Computed values

Within r2SCAN+rVV10, monoclinic As2Te3(201) deposited on tetragonal CuAlS2(110) is found to have a W_sep of 0.299 J m-2, a d_min (film–substrate) of 2.68 angstrom and an interfacial dipole shift of -0.919 eV. hexagonal NbN(10-10) deposited on fcc Cu(111), coincidence cell 4 was studied in r2SCAN+rVV10, where its W_sep equals 2.30 J m-2, its d_min (film–substrate) equals 1.97 angstrom and its Φ(NbN) − Φ(Cu) equals 0.477 eV. hexagonal LaCu2(10-10) deposited on orthorhombic PbZrO3(100) was studied in r2SCAN+rVV10 (remark: this method failed a lab check: work of separation), where its W_sep equals 1.93 J m-2. P4/nmm NdSF(001) on P4/nmm SnO(001) was studied in r2SCAN+rVV10, where its W_sep equals 0.74 J m-2, its d_min (film–substrate) equals 3.34 angstrom and its interfacial dipole shift equals 0.87 eV. Within r2SCAN+rVV10, tetragonal CdSiAs2(110) deposited on tetragonal InGaP2(112) [zincblende (110)], coincidence cell 3 is found to have a W_sep of 1.59 J m-2, a closest approach of atoms across the junction of 2.29 angstrom and a potential step due to the interface dipole of -0.07 eV. Within r2SCAN+rVV10, tetragonal Sr2TiO4(001) deposited on rhombohedral GeSb2Te4(0001) is found to have a W_sep of 0.337 J m-2, a d_min (film–substrate) of 3.44 angstrom and an interfacial dipole shift of -0.527 eV. trigonal Ag2F(01-11) deposited on triclinic Te3SeO8(001) was studied in r2SCAN+rVV10 (remark: this method failed a lab check: work of separation), where its W_sep equals 0.46 J m-2. Within r2SCAN+rVV10, orthorhombic FeSe2(010) deposited on tetragonal Ba2HfS4(001) is found to have a W_sep of 0.613 J m-2, a d_min (film–substrate) of 3.03 angstrom and an interfacial dipole shift of 1.38 eV. Within r2SCAN+rVV10, hcp Tl(0001) deposited on fcc Pb(111) is found to have a W_sep of 0.992 J m-2, a d_min (film–substrate) of 3.46 angstrom and a Φ(Tl) − Φ(Pb) of -0.0248 eV. rhombohedral Al2O3(0001) deposited on cubic GeTe(111) was studied in r2SCAN+rVV10, where its W_sep equals 0.568 J m-2, its d_min (film–substrate) equals 2.05 angstrom and its interfacial dipole shift equals -0.0368 eV. Within r2SCAN+rVV10, fcc Al(100) deposited on L10 MnPt(001) is found to have a W_sep of 5.23 J m-2, a d_min (film–substrate) of 2.61 angstrom and a Φ(Al) − Φ(MnPt) of -0.866 eV. Within r2SCAN+rVV10, trigonal SnS2(0001) deposited on cubic GaP(111)B is found to have a W_sep of 0.462 J m-2, a d_min (film–substrate) of 2.31 angstrom and an interfacial dipole shift of 0.359 eV. cubic ZnS(100) deposited on orthorhombic Y3TaO7(010), coincidence cell 2 was studied in r2SCAN+rVV10, where its W_sep equals 1.14 J m-2, its d_min (film–substrate) equals 2.06 angstrom and its interfacial dipole shift equals 1.79 eV. Within r2SCAN+rVV10, fcc Al(111) deposited on hexagonal Zr(0001) is found to have a W_sep of 3.22 J m-2, a d_min (film–substrate) of 2.72 angstrom and a Φ(Al) − Φ(Zr) of -0.294 eV. Within r2SCAN+rVV10, the W(110)–LiF(001) interface (remark: this method failed a lab check: a work of adhesion's change between two substrates) is found to have a W_sep of 0.35 J m-2, a W_adh (upper limit 2 × metal surface energy) of 0.35 J m-2 and a Young–Dupré contact angle of 156 deg. monoclinic Hf2Te(001) deposited on cubic NdSe(100) was studied in r2SCAN+rVV10, where its W_sep equals 0.95 J m-2, its d_min (film–substrate) equals 2.93 angstrom and its Φ(Hf2Te) − Φ(NdSe) equals 0.97 eV. Within r2SCAN+rVV10, fcc Ag(110) deposited on cubic Li3Sb(110), coincidence cell 2 (remark: this method failed a lab check: work of separation) is found to have a W_sep of 1.22 J m-2. Within r2SCAN+rVV10, trigonal Ti2O(0001) deposited on zinc-blende AlSb(111)A, coincidence cell 2 (remark: this method failed a lab check: work of separation) is found to have a W_sep of 2.65 J m-2. Within r2SCAN+rVV10, the Sn(100)–MgWO4(010) interface (remark: this method failed a lab check: a work of adhesion's change between two substrates) is found to have a W_sep of 0.38 J m-2, a W_adh (upper limit 2 × metal surface energy) of 0.38 J m-2 and a Young–Dupré contact angle of 111 deg. Within r2SCAN+rVV10, orthorhombic Cu2SnTe3(010) deposited on rhombohedral CaCN2(01-12) (remark: this method failed a lab check: work of separation) is found to have a W_sep of 0.328 J m-2. Ia-3 Mg3P2(110) on F-43m AlAs(110) was studied in r2SCAN+rVV10, where its W_sep equals 0.89 J m-2, its d_min (film–substrate) equals 2.36 angstrom and its interfacial dipole shift equals -1.05 eV. Cmcm Fe3Al2Si4(010) on R-3c InBO3(10-14) was studied in r2SCAN+rVV10 (remark: this method failed a lab check: work of separation), where its W_sep equals 1.80 J m-2. Within r2SCAN+rVV10, tetragonal HfO2(100) deposited on cubic CdS(110) is found to have a W_sep of 0.740 J m-2, a d_min (film–substrate) of 2.20 angstrom and an interfacial dipole shift of -1.11 eV. antifluorite Na2O(111) deposited on rhombohedral Sb2Te3(0001) was studied in r2SCAN+rVV10, where its W_sep equals 0.326 J m-2, its d_min (film–substrate) equals 3.08 angstrom and its interfacial dipole shift equals -1.47 eV.